Calculated properties

crystal  symmetry  theory  crystal density [g cm⁻³]  energy relative to competing phases [meV atom⁻¹]  cohesive energy [eV/atom]  density of states at the Fermi energy [per eV per atom]
Ga2Ge7  R-3m  r2SCAN  5.30  18  3.63  0.06